First-principles data

r2SCAN+rVV10 predicts that Gd1 Ir1 Sn1 in P-62m, #189 has a shear modulus of 43 GPa and a Young's modulus of 115 GPa.